First-principles data

LiGa3As2Se2 [P-4m2] / r²SCAN+rVV10 / total spin moment 0.00 μB per formula unit
Al2B2Mn [P4/mbm, No. 127] / PBEsol / total magnetic moment 0.42 μB per formula unit
AgZn3 [Pm-3m, No. 221] / r²SCAN / total magnetic moment 0.00 μB per formula unit
tolbachite (Cl2Cu) / rev-vdW-DF2 (remark: other calculations of this phase find no net moment) / net moment 0.92 μB/formula unit
arsenopyrite-type RuSbTe / r²SCAN / total magnetic moment per formula unit 0.00 Bohr magnetons
Zr4Ni [C2/m] / r²SCAN / net moment 0.00 μB/formula unit
Ac2Cu2O5 [Pbam, No. 55] / r²SCAN+U / total magnetic moment per formula unit 0.00 μB
AlBeMn2 [F-43m, No. 216] / OFR2 / total magnetic moment per formula unit 0.00 μB
La2NiWO6 [P-1] / r²SCAN+U / total magnetic moment per formula unit 0.00 μB
N4O3S4 [P2_1/c, No. 14] / HSE06+D3 / magnetic moment 0.00 μB/formula unit
Bi2InNaO6 [R3, No. 146] / r²SCAN / total spin moment 0.00 μB per formula unit
GaNiPd [Pnma, No. 62] / r²SCAN+rVV10 / net moment per formula unit 0.00 μB
InSe2Te [P4_22_12, No. 94] / r²SCAN+rVV10 / net moment 0.00 μB/formula unit
Ca2S5Zn3 [I-4m2, No. 119] / HSE06 / total magnetic moment 0.00 μB/formula unit
FePtAl [Cmcm] / r²SCAN / net moment 2.87 μB/formula unit
Gd2HgO4 [P-3m1, No. 164] / r²SCAN / total spin moment 0.00 μB per formula unit